{"formula": "Mg₃Ni₂₀B₆", "sg": "Fm3̄m", "xc": "PBEsol", "conventional cell volume (116 atoms) [Å³]": 1140}
{"formula": "MgHg₂Se₃", "sg": "P3̄m1", "xc": "PBEsol", "conventional cell volume [Å³]": 133.5, "number of atoms in the cell": 6}